Calculated properties

LDA+U run on Li2GaScO4 (lithium gallium scandium oxide) (No. 82) finished: unit cell volume (Z = 2) = 176.8 Å³
r2SCAN run on Y-Co-In compound Y2CoIn (No. 123) finished: unit-cell volume = 92.88 Å³, number of atoms in the cell = 4
HSE06 run on Zn2SnSiN4 (No. 31) finished: volume of the conventional unit cell (16 atoms) = 187.7 Å³
PBEsol run on CsCl-type InTe finished: unit cell volume (2 atoms) = 54.24 Å³
PET-OMat-S (machine-learned potential) run on BVO4 (No. 82) finished: conventional cell volume = 180.2 Å³, number of atoms in the cell = 12
PBEsol run on InAgCu6Ni4Sn4 (No. 12) finished: cell volume V (Z = 2) = 462.4 Å³
rVV10 run on Ga3PAs2 (Immm) finished: unit cell volume = 234.9 Å³, number of formula units Z = 2
r2SCAN+rVV10 run on ZrSnPtSe6 (Cm) finished: cell volume (18 atoms) = 439.4 Å³
PBEsol run on Cr-Fe-Ga compound Cr2FeGa (No. 216) (remark: doubtful) finished: conventional cell volume = 184.4 Å³, number of atoms in the cell = 16
EAM (force field) run on Co-Pt-Pd-Ni compound Co2PtPdNi4 (No. 47) finished: unit cell volume = 94.73 Å³, number of atoms in the cell = 8, volume per atom = 11.84 Å³
r2SCAN0 run on ZnBr2 (zinc bromide) (No. 142) finished: cell volume (Z = 32) = 3001 Å³
r2SCAN+rVV10 run on NaAg2TeCl8 (No. 10) finished: volume of the unit cell = 302.6 Å³, number of formula units Z = 1
PET-OMat-S (machine-learned potential) run on CsTlCl3 (cesium thallium chloride) (No. 225) finished: cell volume V (Z = 8) = 1454 Å³
r2SCAN run on hexagonal-diamond Ge (P63/mmc) finished: unit cell volume = 91.48 Å³, number of atoms in the cell = 4
PBEsol run on ordered Sc0.5Al0.5N (No. 166) finished: volume of the unit cell (hexagonal axes) = 117.1 Å³, number of atoms in the cell = 12, volume per atom = 9.757 Å³
r2SCAN run on Ba2Sc2O5 (barium scandium oxide) (No. 55) finished: unit cell volume (18 atoms) = 281.5 Å³, volume per atom = 15.64 Å³
PBEsol run on layered LiCoO2 (R-3m) finished: volume of the unit cell (hexagonal axes, Z = 3) = 94.97 Å³, volume per atom = 7.914 Å³
MACE-MPA-0 (machine-learned potential) run on Mg-Pt-Al compound MgPt5Al2 (No. 139) finished: unit cell volume = 240.8 Å³, number of formula units Z = 2
r2SCAN run on Mg-Ag-In compound Mg2Ag3In (No. 15) finished: conventional cell volume = 449.0 Å³, number of atoms in the cell = 24
r2SCAN run on Ti3CrCuTe8 (titanium chromium copper telluride) (No. 160) finished: unit cell volume (hexagonal axes) = 1054 Å³, number of atoms in the cell = 39, volume per atom = 27.03 Å³
HSE06 run on Sr2Ag2ZrS5 (strontium silver zirconium sulfide) (No. 12) finished: volume of the unit cell (Z = 2) = 451.3 Å³, volume per atom = 22.56 Å³
r2SCAN run on Hf-Ir-Be compound HfIrBe (No. 194) finished: conventional cell volume = 89.10 Å³, number of atoms in the cell = 6
rVV10 run on AlBNP (P3m1) finished: unit cell volume = 101.9 Å³, number of atoms in the cell = 8
GFN1-xTB (tight binding) run on Pb5STe4 (No. 139) finished: conventional cell volume = 574.0 Å³, number of formula units Z = 2
r2SCAN run on LaOsSi3 (lanthanum osmium silicide) (No. 107) finished: unit cell volume (10 atoms) = 183.5 Å³
r2SCAN run on Co3SeS5 (No. 31) finished: unit-cell volume (18 atoms) = 268.2 Å³
PBEsol run on Ba4Pb2BiAsSb2 (No. 6) finished: volume of the unit cell = 394.0 Å³, number of formula units Z = 1, volume per atom = 39.40 Å³
HSE06 run on Cd3HgSSe3 (No. 6) finished: volume of the unit cell (8 atoms) = 226.2 Å³, volume per atom = 28.27 Å³
r2SCAN+D4 run on SiB2C4SOClF27 (P1) finished: unit cell volume (37 atoms) = 530.2 Å³, volume per atom = 14.33 Å³
r2SCAN run on NaTlO2 (sodium thallium oxide) (No. 166) finished: volume of the unit cell (hexagonal axes) = 161.2 Å³, number of formula units Z = 3
r2SCAN run on InPF6 (No. 148) finished: conventional cell volume (hexagonal axes) = 346.3 Å³, number of atoms in the cell = 24, volume per atom = 14.43 Å³
r2SCAN run on Y12Ni6Si (yttrium nickel silicide) (No. 204) finished: volume of the conventional unit cell = 899.8 Å³, number of atoms in the cell = 38